Simulation summary

| crystal | space group | theory | remark | net magnetic moment [μB/formula unit] |
|---|---|---|---|---|
| Nb5SiSb2 | I4/mcm, #140 | r2SCAN+rVV10 | - | 0.00 |
| YMnSe3 | Pnma, #62 | r²SCAN | - | 4.0 |
| Bi2FeAlO6 | C2/m, #12 | AM05 | doubtful; other calculations of this phase find no net moment | 2.52 |
| MgNdCo2P2 | P-3m1 | PBEsol+SOC | another spin order may be lower | 3.31 |
| FeCo6Al5 | P-3m1, #164 | r²SCAN | the magnetic order is undecided | 0.00 |
| Na2NpSnO6 | P2_1/c, #14 | r2SCAN+U | - | 0.00 |
| Y7Pd2Te2 | Imm2 | r2SCAN+rVV10 | the magnetic order is undecided | 0.58 |
| LiF | R3m, #160 | HSE | - | 0.00 |